First-principles data

Q: What does r2SCAN+rVV10 give for NaLiTlCl₃ in P2₁/m?
A: The hole mass (at 8° from a) is 0.81 m_e, the hole mass (along b) is 3.6 m_e and the hole mass (at 8° from the normal to the ab plane) is 9.2 m_e.

Task: estimate the r2SCAN+rVV10 result for Rb3Ac2BiS6 in C2/m.
Answer: hole mass (at 2° from a) 2.4 m_e, hole mass (along b) 2.6 m_e and hole mass (at 2° from the normal to the ab plane) 30 m_e